Calculated properties

1. ordered In0.5Ga0.5Sb (No. 6), S on the Sb site (S_Sb) (site 5 of 6), 1 out of 12: r2SCAN+D3(BJ)-ATM (remark: doubtful) ΔE_sub -0.48 eV
2. orthorhombic silicon(IV) sulfide, Li on the Si site (Li_Si), 1 out of 12: r2SCAN (remark: doubtful: it includes the strain energy of another functional's geometry) ΔE_sub 2.13 eV
3. Ca4O3F2 (C2/m), Cl substituting for O (6-fold site), 1 in 9: HSE06 (remark: doubtful: two programs disagree under PBEsol) ΔE_sub 3.58 eV
4. Ca5Au2 (P-1), Hf substituting for Ca (3-fold site), 1 in 20: WC (remark: doubtful: it includes the strain energy of another functional's geometry) ΔE_sub 1.58 eV
5. Rh4Zn2SnSi (P4/mmm), Bi substituting for Sn, 1 in 4: PET-MAD-S 1.6 (machine-learned potential) ΔE_sub 1.71 eV
6. CaYPt2 (Fm-3m), Al substituting for Pt, 1 in 16: SevenNet-0 (machine-learned potential) ΔE_sub 1.11 eV
7. Ta2TiC3 (No. 164), Cl on the C site (Cl_C) (site 4 of 4), 1 out of 24: HSE06 ΔE_sub 3.39 eV
8. MgCd2SeTe2 (No. 44), Hg on the Cd site (Hg_Cd) (next to 2 Se and 2 Te), 1 out of 10: r2SCAN ΔE_sub 0.89 eV
9. germanium(II) iodide (No. 186), Pb on the Ge site (Pb_Ge), 1 out of 8: r2SCAN+rVV10 ΔE_sub -1.12 eV
10. In8As7Sb (P-4m2), Ti substituting for In (next to 3 As and 1 Sb), 1 in 16: PBEsol ΔE_sub 0.42 eV
11. MgLaPd4In2 (No. 166), Cd on the Mg site (Cd_Mg), 1 out of 4: r2SCAN ΔE_sub 0.77 eV
12. TaS2 (R-3m), Na substituting for Ta, 1 in 8: MACE-MPA-0 (machine-learned potential) (remark: doubtful: it includes the strain energy of another functional's geometry) ΔE_sub 2.56 eV
13. L21 MnCo2Al, Ir on the Co site (Ir_Co), 1 out of 16: vdW-DF-C09 (remark: doubtful: it includes the strain energy of another functional's geometry) ΔE_sub -0.37 eV
14. IrPd3Ge2Si2 (No. 6), Bi on the Ge site (Bi_Ge) (site 1 of 2), 1 out of 8: r2SCAN+SOC (remark: doubtful: it includes the strain energy of another functional's geometry) ΔE_sub 1.73 eV
15. Y2RuNi3Ga4 (P-4m2), Al substituting for Ga (site 2 of 3), 1 in 16: PBEsol ΔE_sub -0.02 eV
16. Cd7S5Se2 (I-4m2), Br substituting for Se, 1 in 4: LDA (remark: doubtful: it includes the strain energy of another functional's geometry) ΔE_sub 0.35 eV
17. LiNi2P2 (No. 139), Al on the Li site (Al_Li), 1 out of 5: HSE06 (remark: doubtful: it includes the strain energy of another functional's geometry) ΔE_sub 1.30 eV
18. Ta3Al2C (No. 213), Sn on the Al site (Sn_Al), 1 out of 8: PET-OMAD-S (machine-learned potential) ΔE_sub 0.93 eV
19. orthorhombic perovskite YGaO3, Ge on the Ga site (Ge_Ga), 1 out of 8: N12 (remark: doubtful: it includes the strain energy of another functional's geometry) ΔE_sub 2.71 eV
20. Zr2WTi2C5 (No. 166), Si on the C site (Si_C) (next to 6 Ti), 1 out of 20: PET-MAD-S 1.6 (machine-learned potential) ΔE_sub 2.48 eV
21. FeGa3 (P42/mnm), N substituting for Ga (3-fold site), 1 in 24: PBEsol ΔE_sub 2.93 eV
22. BaNi2Ge (No. 194), Si on the Ge site (Si_Ge), 1 out of 8: PET-OMAD-S (machine-learned potential) ΔE_sub -0.28 eV
23. ZrCu4Al8 (No. 12), Zn on the Al site (Zn_Al) (12-fold site), 1 out of 16: r2SCAN ΔE_sub -0.21 eV
24. Ta2Co3Si (No. 194), Sb on the Si site (Sb_Si), 1 out of 6: PET-OMat-S (machine-learned potential) ΔE_sub 2.11 eV